Simulation summary

With r²SCAN, we obtain for Co3GeSi5 in Cmce a volume of the conventional unit cell (Z = 8) of 915.1 Å³ and a volume per atom of 12.71 Å³.
With r²SCAN, we obtain for LiScSn2 in Cmcm a cell volume of 353.3 Å³, a number of formula units Z of 4 and a volume per atom of 22.08 Å³.
Calculations on K2PdSe2 in Immm with r²SCAN yield a conventional cell volume (Z = 2) of 271.1 Å³.
Calculations on ScCuIn in P63/mmc with mBEEF yield a unit cell volume (Z = 2) of 112.5 Å³.
With PBEsol, we obtain for La2SbTe3 in P4/nmm a cell volume (12 atoms) of 364.3 Å³ and a volume per atom of 30.36 Å³.
With r2SCAN+SOC, we obtain for AuBe in P213 a cell volume V of 102.2 Å³ and a number of formula units Z of 4.
Calculations on CaTe in Pm-3m with r2SCAN+rVV10 yield a volume of the conventional unit cell (Z = 1) of 59.18 Å³ and a volume per atom of 29.59 Å³.
With r²SCAN, we obtain for MgY3N in Pm-3m a volume of the conventional unit cell (5 atoms) of 116.2 Å³.